r2SCAN+rVV10 gives BaGeS3 (C2/m) an enthalpy of formation of -1.3 eV per atom. DFT-r2SCAN predicts that a neutral Al vacancy (site 2 of 5) in Al4As3Sb (Amm2) (48-atom cell) has a mean radial displacement of the defect's first coordination shell (positive outward) of -0.271 Å and a maximum displacement of a host atom from its unrelaxed position of 0.490 Å.